ordered W0.5Mo0.5O3 (Pmn21) / PBE / unit cell volume (16 atoms): 228.3 Å³ / volume per atom: 14.27 Å³
Cd6TeS4Se (Cm) / PET-OMAD-S+D3(BJ) (machine-learned potential) / unit cell volume: 620.4 Å³ / number of atoms in the cell: 24